Simulation summary

We ran r²SCAN on the 99Ru Mössbauer parameters of BaRuIrSi2 [No. 119] and found that its ruthenium isomer shift referenced to metallic ruthenium is -0.39 mm/s, its quadrupole coupling eQV_zz at the Ru site is 0.32 mm/s, its Vzz(Ru) is 4.08 ×10²¹ V/m² and its ηQ(Ru) is 0.00.
When the 99Ru Mössbauer spectrum of Th2RuPt3Si4 [P-4m2] is calculated with r²SCAN, the ruthenium isomer shift referenced to metallic ruthenium is -0.40 mm/s, the quadrupole coupling eQV_zz at the Ru site is -1.01 mm/s, the Vzz(Ru) is -13.1 ×10²¹ V/m² and the ηQ(Ru) is 0.00.
When the 99Ru Mössbauer parameters of SrRuZnP [No. 129] is calculated with r²SCAN, the ruthenium isomer shift referenced to metallic ruthenium is -0.37 mm/s, the quadrupole coupling eQV_zz at the Ru site is 0.50 mm/s, the Vzz(Ru) is 6.48 ×10²¹ V/m² and the ηQ(Ru) is 0.00.
We ran r²SCAN on the 99Ru Mössbauer parameters of Ac2RuO6 [No. 14] and found that its ruthenium isomer shift referenced to metallic ruthenium is 0.30 mm/s, its quadrupole coupling eQV_zz at the Ru site is -0.61 mm/s, its Vzz(Ru) is -7.93 ×10²¹ V/m² and its ηQ(Ru) is 0.85.
We ran r²SCAN on the 99Ru Mössbauer parameters of TaNbMnRu [No. 99] and found that its ruthenium isomer shift referenced to metallic ruthenium is 0.01 mm/s, its quadrupole coupling eQV_zz at the Ru site is 0.05 mm/s, its Vzz(Ru) is 0.58 ×10²¹ V/m² and its ηQ(Ru) is 0.00.
We ran r²SCAN on the 99Ru Mössbauer parameters of URu2Zn [No. 123] and found that its ruthenium isomer shift referenced to metallic ruthenium is -0.25 mm/s, its quadrupole coupling eQV_zz at the Ru site is -0.76 mm/s, its Vzz(Ru) is -9.82 ×10²¹ V/m² and its ηQ(Ru) is 0.22.
When the 99Ru Mössbauer parameters of La2NiRu [No. 38] is calculated with r²SCAN, the ruthenium isomer shift referenced to metallic ruthenium is 0.06 mm/s, the quadrupole coupling eQV_zz at the Ru site is 0.28 mm/s, the Vzz(Ru) is 3.67 ×10²¹ V/m² and the ηQ(Ru) is 0.54.
We ran r²SCAN on the 99Ru Mössbauer spectrum of Ru2O5 [C2/m] and found that its ruthenium isomer shift referenced to metallic ruthenium is -0.01 mm/s, its quadrupole coupling eQV_zz at the Ru site is 0.62 mm/s, its Vzz(Ru) is 7.96 ×10²¹ V/m² and its ηQ(Ru) is 0.90.
We ran r²SCAN on the 99Ru Mössbauer parameters of Ru2VGe [No. 123] and found that its ruthenium isomer shift referenced to metallic ruthenium is -0.38 mm/s, its quadrupole coupling eQV_zz at the Ru site is -0.14 mm/s, its Vzz(Ru) is -1.79 ×10²¹ V/m² and its ηQ(Ru) is 0.69.
When the 99Ru Mössbauer spectrum of BaHfRuO6 [P312] is calculated with r²SCAN, the ruthenium isomer shift referenced to metallic ruthenium is 0.28 mm/s, the quadrupole coupling eQV_zz at the Ru site is -0.98 mm/s, the Vzz(Ru) is -12.7 ×10²¹ V/m² and the ηQ(Ru) is 0.07.
When the 99Ru Mössbauer parameters of ScRuIn5 [No. 123] is calculated with r²SCAN, the ruthenium isomer shift referenced to metallic ruthenium is -0.61 mm/s, the quadrupole coupling eQV_zz at the Ru site is 0.15 mm/s, the Vzz(Ru) is 1.98 ×10²¹ V/m² and the ηQ(Ru) is 0.00.
We ran r²SCAN on the 99Ru Mössbauer parameters of MgRu2As2 [No. 139] and found that its ruthenium isomer shift referenced to metallic ruthenium is -0.59 mm/s, its quadrupole coupling eQV_zz at the Ru site is -0.06 mm/s, its Vzz(Ru) is -0.76 ×10²¹ V/m² and its ηQ(Ru) is 0.00.
When the 99Ru Mössbauer parameters of CsRu2As2 [No. 139] is calculated with r²SCAN, the ruthenium isomer shift referenced to metallic ruthenium is -0.46 mm/s, the quadrupole coupling eQV_zz at the Ru site is 0.28 mm/s, the Vzz(Ru) is 3.57 ×10²¹ V/m² and the ηQ(Ru) is 0.00.
We ran r²SCAN on the 99Ru Mössbauer parameters of NaRuF6 [No. 148] and found that its ruthenium isomer shift referenced to metallic ruthenium is 0.08 mm/s, its quadrupole coupling eQV_zz at the Ru site is -0.03 mm/s, its Vzz(Ru) is -0.45 ×10²¹ V/m² and its ηQ(Ru) is 0.03.
We ran r²SCAN on the 99Ru Mössbauer parameters of MgNbRu2 [No. 123] and found that its ruthenium isomer shift referenced to metallic ruthenium is -0.17 mm/s, its quadrupole coupling eQV_zz at the Ru site is -0.44 mm/s, its Vzz(Ru) is -5.65 ×10²¹ V/m² and its ηQ(Ru) is 0.01.
We ran r²SCAN on the 99Ru Mössbauer parameters of Ru2ZnSi [No. 63] and found that its ruthenium isomer shift referenced to metallic ruthenium is -0.40 mm/s, its quadrupole coupling eQV_zz at the Ru site is 0.13 mm/s, its Vzz(Ru) is 1.65 ×10²¹ V/m² and its ηQ(Ru) is 0.83.
When the 99Ru Mössbauer parameters of Hf4Mn3Ru [No. 123] is calculated with r²SCAN, the ruthenium isomer shift referenced to metallic ruthenium is -0.05 mm/s, the quadrupole coupling eQV_zz at the Ru site is -0.12 mm/s, the Vzz(Ru) is -1.52 ×10²¹ V/m² and the ηQ(Ru) is 0.00.
We ran r²SCAN on the 99Ru Mössbauer spectrum of Pd2RuSe2 [Ibam] and found that its ruthenium isomer shift referenced to metallic ruthenium is -0.50 mm/s, its quadrupole coupling eQV_zz at the Ru site is -0.25 mm/s, its Vzz(Ru) is -3.27 ×10²¹ V/m² and its ηQ(Ru) is 0.14.
When the 99Ru Mössbauer parameters of SrFeRuAs2 [No. 119] is calculated with r²SCAN, the ruthenium isomer shift referenced to metallic ruthenium is -0.48 mm/s, the quadrupole coupling eQV_zz at the Ru site is 0.18 mm/s, the Vzz(Ru) is 2.33 ×10²¹ V/m² and the ηQ(Ru) is 0.07.
We ran r²SCAN on the 99Ru Mössbauer parameters of ScFe4Ru [No. 216] and found that its ruthenium isomer shift referenced to metallic ruthenium is -0.23 mm/s and its quadrupole coupling eQV_zz at the Ru site is 0.00 mm/s.